Calculated properties

r²SCAN run on Ir₂La₃Si₄ (C2/m) finished: absorption cross section per particle volume (C_abs/V) for a small sphere immersed in water, 400 to 700 nm = 15 μm²/μm³, absorption cross section per particle volume (C_abs/V) for a small sphere immersed in water, 700 to 1350 nm = 6.3 μm²/μm³
r²SCAN run on Hf₃N₃Zr(112̄0) surface (R3m), thickness t = 6.4 Å finished: electronic DOS in a window of about ±0.2 eV centered on the Fermi energy = 0.560 states/eV per atom
r²SCAN run on Au₅Sb (C2/m) finished: average partial charge on gold by Bader partitioning = -0.13 e, average partial charge on antimony by Bader partitioning = 0.64 e
r²SCAN run on Ga₄S₇Sn (Pc) finished: maximum longitudinal piezoelectric modulus e = 0.25 C/m², highest longitudinal piezoelectric charge constant d = 5.1 pC/N, maximum piezoelectric strain constant in shear = 7.1 pC/N, magnitude of d_h = 2.7 pC/N, maximum g_33 over all directions = 26.7 mV m/N, maximum thickness-mode electromechanical coupling coefficient k_t² = 0.5 %